Rb3CrF6 (space group I4/mmm, No. 139) was studied in RPBE (remark: another spin order may be lower), where its magnetic moment equals 3.0 μB per formula unit.